DFT results

crystal & space group & method & result \\
\hline
Ga$_{4}$N$_{2}$PAs & P$\bar{4}$2m, no. 111 & PBEsol & cell volume V (Z = 1) 127.0 Å³; volume per atom 15.88 Å³ \\
Ta3Nb3In2 & I4mm & r2SCAN & volume of the conventional unit cell (16 atoms) 300.5 Å³; volume per atom 18.78 Å³ \\
Bi$_{5}$SbSe$_{2}$Te$_{7}$ & P3m1, no. 156 & r2SCAN+D3(BJ) & unit cell volume 497.4 Å³; number of atoms in the cell 15; volume per atom 33.16 Å³ \\
BaAgBi & P6$_{3}$/mmc, no. 194 & r2SCAN & cell volume (Z = 2) 200.7 Å³ \\
Ag$_{2}$Bi$_{2}$O$_{3}$ & P4/nmm, no. 129 & r2SCAN+rVV10 & conventional cell volume 247.4 Å³; number of formula units Z 2; volume per atom 17.67 Å³ \\
β-Bi$_{2}$O$_{3}$ & - & r2SCAN & volume of the conventional unit cell (20 atoms) 347.4 Å³ \\
BaSrCrWO6 & F-43m & r2SCAN & conventional cell volume 496.8 Å³; number of atoms in the cell 40 \\
Ta$_{2}$Hf$_{5}$ & I4/mmm, no. 139 & PBEsol & unit cell volume 286.8 Å³; number of formula units Z 2 \\
Zr$_{6}$RuIn$_{2}$ & P$\bar{6}$2m, no. 189 & PBEsol & cell volume V 190.7 Å³; number of formula units Z 1 \\
half-Heusler UPtSn & - & HSE03 & unit cell volume (12 atoms) 295.8 Å³ \\
K$_{2}$BrCl & P4/mmm, no. 123 & PET-MAD-S 1.6 (machine-learned potential) & unit cell volume 116.9 Å³; number of formula units Z 1 \\
Cd$_{2}$ZnSeTe$_{2}$ & P3m1, no. 156 & PET-OMAD-S (machine-learned potential) & cell volume (6 atoms) 180.2 Å³ \\